Calculations on trigonal lithium hafnium fluoride (Li2HfF6) (P-31m) with r²SCAN yield a nearest neighbours (Li–F) of 2.00 Å and a nearest neighbours (Hf–F) of 2.01 Å. With r2SCAN+rVV10, we obtain for AuBrF6 (P21) a nearest neighbours (Br–F) of 1.76 Å and a nearest neighbours (Au–F) of 1.91 Å. Calculations on MnNiZn (Imm2) with r²SCAN yield a nearest neighbours (Mn–Ni) of 2.52 Å and a nearest neighbours (Ni–Zn) of 2.53 Å. With r²SCAN, we obtain for Ca3Cu2In3 (C2/m) a nearest neighbours (Cu–Cu) of 2.60 Å, a nearest neighbours (Cu–In) of 2.63 Å, a nearest neighbours (Ca–Cu) of 2.80 Å and a nearest neighbours (Ca–In) of 3.24 Å. Calculations on Sr2MnWO6 (C2/m) with r2SCAN+U yield a nearest neighbours (W–O) of 1.92 Å, a nearest neighbours (Mn–O) of 2.15 Å and a nearest neighbours (Sr–O) of 2.50 Å. Calculations on RbBiOsO6 (P312) with r²SCAN yield a nearest neighbours (Os–O) of 1.87 Å, a nearest neighbours (Bi–O) of 2.26 Å and a nearest neighbours (Rb–O) of 2.91 Å. Calculations on orthorhombic Ti2Mn2CaSr3O12 (Cmm2) with r2SCAN+U yield a nearest neighbours (Mn–O) of 1.88 Å, a nearest neighbours (Ti–O) of 1.91 Å, a nearest neighbours (Ca–O) of 2.59 Å and a nearest neighbours (Sr–O) of 2.68 Å. Calculations on rhombohedral FeGa intermetallic (R-3m) with r²SCAN yield a nearest neighbours (Fe–Ga) of 2.48 Å and a nearest neighbours (Fe–Fe) of 2.49 Å. Calculations on tetragonal Pt15AlSn4 intermetallic (P4/mmm) with r²SCAN yield a nearest neighbours (Pt–Al) of 2.74 Å, a nearest neighbours (Pt–Pt) of 2.74 Å and a nearest neighbours (Pt–Sn) of 2.83 Å. Calculations on hilgardite-type Ba2B5O9Cl with r²SCAN yield a nearest neighbours (B–O) of 1.36 Å, a nearest neighbours (Ba–O) of 2.65 Å and a nearest neighbours (Ba–Cl) of 3.06 Å. Calculations on orthorhombic AgLaOS (Pcca) with r²SCAN yield a nearest neighbours (La–O) of 2.37 Å and a nearest neighbours (Ag–S) of 2.46 Å. Calculations on orthorhombic Zr6VZn5 intermetallic (Cmmm) with r²SCAN yield a nearest neighbours (Zr–Zn) of 2.84 Å and a nearest neighbours (Zr–V) of 2.90 Å. With r2SCAN+rVV10, we obtain for trigonal Cs3RbNa2Bi2 intermetallic (P3m1) a nearest neighbours (Na–Bi) of 3.37 Å, a nearest neighbours (Rb–Na) of 3.87 Å, a nearest neighbours (Cs–Na) of 3.92 Å and a nearest neighbours (Cs–Bi) of 3.93 Å. Calculations on orthorhombic LaSc2Mg intermetallic (Immm) with r²SCAN yield a nearest neighbours (Sc–Mg) of 3.08 Å and a nearest neighbours (La–Mg) of 3.32 Å. Calculations on rhombohedral RbNpAs2O8 (R-3) with r2SCAN+U yield a nearest neighbours (As–O) of 1.63 Å, a nearest neighbours (Np–O) of 2.14 Å and a nearest neighbours (Rb–O) of 3.13 Å. With r2SCAN+rVV10, we obtain for triclinic Ag5AsSe4 (P1) a nearest neighbours (As–Se) of 2.41 Å and a nearest neighbours (Ag–Se) of 2.54 Å. Calculations on monoclinic Ba2CN2BrCl (Cm) with r2SCAN+rVV10 yield a nearest neighbours (C–N) of 1.23 Å, a nearest neighbours (Ba–N) of 2.77 Å, a nearest neighbours (Ba–Br) of 3.19 Å and a nearest neighbours (Ba–Cl) of 3.21 Å. Calculations on monoclinic manganese platinum selenide (MnPt2Se6) (C2/m) with r2SCAN+rVV10 yield a nearest neighbours (Mn–Se) of 2.49 Å and a nearest neighbours (Pt–Se) of 2.50 Å. Calculations on cubic calcium manganese tin oxide (CaMn3Sn4O12) (Im-3) with r2SCAN+U yield a nearest neighbours (Sn–O) of 2.06 Å, a nearest neighbours (Mn–O) of 2.12 Å and a nearest neighbours (Ca–O) of 2.75 Å. With r2SCAN+U+rVV10, we obtain for K2FeCl4 (P21) a nearest neighbours (Fe–Cl) of 2.30 Å and a nearest neighbours (K–Cl) of 3.11 Å. With r2SCAN+rVV10, we obtain for Ba5RhP (P21/m) a nearest neighbours (Ba–Rh) of 2.94 Å and a nearest neighbours (Ba–P) of 3.12 Å. With r²SCAN, we obtain for cubic nickel manganese silicide (Ni2MnSi) (Fm-3m) a nearest neighbours (Ni–Mn) of 2.45 Å and a nearest neighbours (Ni–Si) of 2.45 Å. Calculations on orthorhombic Ca2Ir3 intermetallic (Immm) with r²SCAN yield a nearest neighbours (Ir–Ir) of 2.44 Å and a nearest neighbours (Ca–Ir) of 3.04 Å. Calculations on LaPdGa2Al (I-4m2) with r²SCAN yield a nearest neighbours (Ga–Ga) of 2.54 Å, a nearest neighbours (Ga–Al) of 2.58 Å, a nearest neighbours (Pd–Ga) of 2.58 Å and a nearest neighbours (La–Ga) of 3.26 Å.